DFT results

Holes in Sr2Ca2As2O [I4/mmm] was studied in r²SCAN + SOC, where its S at carrier concentration 1e+18 cm⁻³ and T = 300 K equals 495 μV K⁻¹, its S at carrier concentration 1e+19 cm⁻³ and T = 300 K equals 298 μV K⁻¹, its S at carrier concentration 1e+20 cm⁻³ and T = 300 K equals 123 μV K⁻¹ and its S at carrier concentration 1e+21 cm⁻³ and T = 300 K equals 40 μV K⁻¹.
Within r²SCAN + SOC, holes in Ba3Sc4O9 [R-3] is found to have a S at carrier concentration 1e+18 cm⁻³ and T = 300 K of 581 μV K⁻¹, a S at carrier concentration 1e+19 cm⁻³ and T = 300 K of 385 μV K⁻¹, a S at carrier concentration 1e+20 cm⁻³ and T = 300 K of 208 μV K⁻¹ and a S at carrier concentration 1e+21 cm⁻³ and T = 300 K of 116 μV K⁻¹.
Electron transport in SrCaCr2O8 [#119] was studied in r²SCAN + SOC, where its S at carrier concentration 1e+18 cm⁻³ and T = 300 K equals -541 μV K⁻¹, its S at carrier concentration 1e+19 cm⁻³ and T = 300 K equals -344 μV K⁻¹, its S at carrier concentration 1e+20 cm⁻³ and T = 300 K equals -161 μV K⁻¹ and its S at carrier concentration 1e+21 cm⁻³ and T = 300 K equals -46 μV K⁻¹.
Within r²SCAN + SOC, holes in AuTeI [P21/c] (remark: The undoped crystal's own electrons and holes change the coefficient by 10 μV/K or more up to 10¹⁸ per cm³ at 600 K and up to 10¹⁹ at 900 K, and the second set's often at heavier doping and lower temperature too. Those values hang on the gap, and on giving electrons and holes the same relaxation time. r2SCAN usually makes a gap too narrow. HSE06 gives these bands a gap of 1.15 eV) is found to have a S at carrier concentration 1e+18 cm⁻³ and T = 300 K of 568 μV K⁻¹, a S at carrier concentration 1e+19 cm⁻³ and T = 300 K of 370 μV K⁻¹, a S at carrier concentration 1e+20 cm⁻³ and T = 300 K of 184 μV K⁻¹ and a S at carrier concentration 1e+21 cm⁻³ and T = 300 K of 74 μV K⁻¹.